First-principles data

Compound	Space group	Theory	Result
Mo2Se5	P1	r²SCAN+rVV10	cell volume V 1536 Å³; number of formula units Z 10
Sr2Zn5Ga3	P4mm	r²SCAN	unit cell volume 201.0 Å³; number of formula units Z 1
epsilon-FeSi-type NiSi	-	PET-OMAD-S (machine-learned potential)	conventional cell volume (Z = 4) 89.32 Å³
TaGa2Al3	P-4m2	GGA-PBEsol	cell volume V (6 atoms) 99.75 Å³
CaSnHf2O6	P4/mmm	GGA-PBEsol	unit-cell volume (Z = 1) 135.6 Å³; volume per atom 13.56 Å³
Cu2GeS3	Imm2	PET-OMAD-S (machine-learned potential)	cell volume (Z = 2) 215.1 Å³
AlVO4	Cmcm	GGA-PBEsol	unit cell volume 259.0 Å³; number of formula units Z 4
Mg3CdSnSiO8	R3m	GGA-PBEsol	cell volume (hexagonal axes) 465.2 Å³; number of formula units Z 3
SnGeSi6	Pm	GFN1-xTB (tight binding)	volume of the conventional unit cell 186.1 Å³; number of formula units Z 1; volume per atom 23.26 Å³
IrNiCuAg4	Cm	MACE-MPA-0 (machine-learned potential)	conventional cell volume (Z = 2) 216.7 Å³; volume per atom 15.48 Å³
Na7Bi2Nb5O21	R3	r²SCAN	cell volume V (hexagonal axes, Z = 6) 2787 Å³
SrRuO3	Imma	PET-OMat-S (machine-learned potential)	unit cell volume 248.7 Å³; number of formula units Z 4
YZrCo6	R3m	r²SCAN	volume of the conventional unit cell (hexagonal axes) 1004 Å³; number of formula units Z 9
YSc2AlN4	I-4m2	PET-OMat-S+D3(BJ) (machine-learned potential)	unit-cell volume 184.4 Å³; number of atoms in the cell 16
Mg6Tl2N	Fm-3m	r²SCAN	volume of the conventional unit cell 692.1 Å³; number of atoms in the cell 36
δ-Ta2O5	-	r²SCAN	unit cell volume 176.5 Å³; number of formula units Z 2
Ba4SnP	P4/mmm	MACE-MPA-0 (machine-learned potential)	cell volume V (6 atoms) 255.6 Å³
NbZrO4	P-4m2	MACE-MPA-0 (machine-learned potential)	volume of the unit cell (6 atoms) 67.84 Å³
Ba2PSbO6	Fm-3m	LDA	cell volume (Z = 4) 507.5 Å³
La4N3F3	P2/m	GGA-PBEsol	unit-cell volume 170.3 Å³; number of atoms in the cell 10
Mg4Cu4As3P	I4mm	HSE	volume of the conventional unit cell (24 atoms) 389.7 Å³
Heusler Co2TiGa	-	rev-vdW-DF2	unit cell volume (Z = 4) 194.6 Å³
Mg3I5Cl	P31m	PET-OMAD-S+D3(BJ) (machine-learned potential)	unit-cell volume (9 atoms) 267.6 Å³
SrCa2GaN	P4/mmm	r²SCAN+rVV10	unit cell volume (Z = 1) 122.2 Å³; volume per atom 24.43 Å³